K2PtC2 [P-3m1] by PET-OMAD-S (machine-learned potential) -> cell volume V (Z = 1) 116.4 Å³